formula  symmetry  method  volume of the conventional unit cell (Z = 2) [Å³]
AuCu3O2 (gold copper oxide)  P2  N12  166.9